Simulation summary

When Sr2Sn (100) deposited on CuGaSe2 (103) is calculated with r2SCAN+rVV10, the work of separation per unit area is 1.57 J/m^2, the smallest cross-interface atomic separation is 2.65 angstrom and the interface dipole potential is -2.97 eV. We ran r2SCAN+rVV10 on Hf (0001) deposited on cubic GaN (111)A (remark: this method failed a lab check: work of separation) and found that its work of separation per unit area is 5.16 J/m^2. We ran r2SCAN+rVV10 on Nb (100) deposited on monoclinic ZrO2 (11-1) (remark: this method failed a lab check: work of separation) and found that its work of separation per unit area is 2.28 J/m^2. When Al (100) deposited on Pd4S (110), coincidence cell 4 is calculated with r2SCAN+rVV10, the work of separation per unit area is 4.60 J/m^2, the smallest cross-interface atomic separation is 2.46 angstrom and the work function of Al minus that of Pd4S is -0.354 eV. We ran r2SCAN+rVV10 on CuZn(110) on OsB2(110) (ruthenium diboride structure) and found that its interface separation energy is 3.04 J/m^2, its adhesion work (no more than twice the surface energy of the metal) is 3.04 J/m^2, its equilibrium wetting angle θeq is 28 degrees and its separation between the metal and substrate slabs is 1.75 angstrom. We ran r2SCAN+rVV10 on Ca (100) deposited on ZrSiS (001) and found that its work of separation per unit area is 1.28 J/m^2, its smallest cross-interface atomic separation is 2.68 angstrom and its work function of Ca minus that of ZrSiS is -2.01 eV. When HgCdTe2 (001) [zincblende (100)] deposited on BAs (100) is calculated with r2SCAN+rVV10, the work of separation per unit area is 1.29 J/m^2, the smallest cross-interface atomic separation is 2.26 angstrom and the interface dipole potential is -0.794 eV. When As2Te3 (100) deposited on FeSi2 (010) is calculated with r2SCAN+rVV10, the work of separation per unit area is 1.66 J/m^2, the smallest cross-interface atomic separation is 2.22 angstrom and the interface dipole potential is -0.59 eV.